DFT results

## RaAs3 [C2/m]
r²SCAN+rVV10 results
enthalpy of formation: -0.72 eV atom⁻¹

## Y6ZnIn [I4/mmm]
DFT (r2SCAN) results
enthalpy of formation: -0.23 eV atom⁻¹